Crystal	Symmetry	Case	Method	Result
Zr5Co4Ni	#123	double counting: fixed, kelvin: 600	r²SCAN+DMFT at 600 K with a fixed double counting	magnetic ions' share of the states at the poorer edge of the gap by DMFT, taken as 0 if there is no gap or a wide band sets it 0.00 %
Cr3Ga	#223	j: 0.78, double counting: fixed, bands: pbesol, kelvin: 600	PBEsol+DMFT at 600 K with J = 0.78 eV and a fixed double counting	magnetic ions' share of the states at the poorer edge of the gap by DMFT, taken as 0 if there is no gap or a wide band sets it 0.00 %
LaCo4Ni	P-6m2	double counting: fixed, bands: r2scan, kelvin: 600	r²SCAN+DMFT at 600 K with a fixed double counting	magnetic ions' share of the states at the poorer edge of the gap by DMFT, taken as 0 if there is no gap or a wide band sets it 0.00 %
MnRu3	#194	double counting: fixed, bands: r2scan, kelvin: 600	r²SCAN+DMFT at 600 K with a fixed double counting	magnetic ions' share of the states at the poorer edge of the gap by DMFT, taken as 0 if there is no gap or a wide band sets it 0.00 %
MoRu	#65	-	PBEsol+DMFT at 600 K with a fixed double counting	magnetic ions' share of the states at the poorer edge of the gap by DMFT, taken as 0 if there is no gap or a wide band sets it 0.00 %
spinel Co3Se4	-	double counting: fixed, bands: r2scan, kelvin: 600	r²SCAN+DMFT at 600 K with a fixed double counting	magnetic ions' share of the states at the poorer edge of the gap by DMFT, taken as 0 if there is no gap or a wide band sets it 0.00 %
AlB2-type TiB2	P6/mmm	-	PBEsol+DMFT at 600 K with a fixed double counting	magnetic ions' share of the states at the poorer edge of the gap by DMFT, taken as 0 if there is no gap or a wide band sets it 0.00 %
TiCr2GaC2	P63/mmc	double counting: fixed, bands: r2scan, kelvin: 600	r²SCAN+DMFT at 600 K with a fixed double counting	magnetic ions' share of the states at the poorer edge of the gap by DMFT, taken as 0 if there is no gap or a wide band sets it 0.00 %
CrHf3N3	#123	double counting: following, bands: pbesol, kelvin: 600	PBEsol+DMFT at 600 K	magnetic ions' share of the states at the poorer edge of the gap by DMFT, taken as 0 if there is no gap or a wide band sets it 0.00 %
Fe3Ir5	#65	-	PBEsol+DMFT at 600 K with a fixed double counting	magnetic ions' share of the states at the poorer edge of the gap by DMFT, taken as 0 if there is no gap or a wide band sets it 0.00 %
MnV2O4	Fd-3m	-	PBEsol+DMFT at 600 K	magnetic ions' share of the states at the poorer edge of the gap by DMFT, taken as 0 if there is no gap or a wide band sets it 85 %; mean lasting moment of the Mn atoms by DMFT 4.80 μB
V3CrNi8	#69	double counting: fixed, bands: r2scan, kelvin: 600	r²SCAN+DMFT at 600 K with a fixed double counting	magnetic ions' share of the states at the poorer edge of the gap by DMFT, taken as 0 if there is no gap or a wide band sets it 0.00 %